First-principles data

According to r2SCAN meta-GGA, V3HfC4 (No. 25) has a volume of the conventional unit cell (8 atoms) of 98.44 Å³. According to r2SCAN meta-GGA, Au2BaSb2 (No. 11) has a volume of the unit cell of 267.3 Å³ and a number of formula units Z of 2.